First-principles data

When orthorhombic Zn3SeS2 (space group Imm2) is calculated with DFT (r2SCAN), the conventional cell volume (12 atoms) is 247.0 Å³.
When tetragonal Cs2Cd6S7 (space group P-42_1m) is calculated with r²SCAN+rVV10, the conventional cell volume is 805.2 Å³ and the number of formula units Z is 2.
When tetragonal Fr2CaCl4 (space group I4/mmm) is calculated with DFT (PBEsol), the conventional cell volume (14 atoms) is 496.0 Å³.
We ran DFT (LDA) on orthorhombic BaMg2AuSi (space group Fmm2) and found that its conventional cell volume (20 atoms) is 465.6 Å³.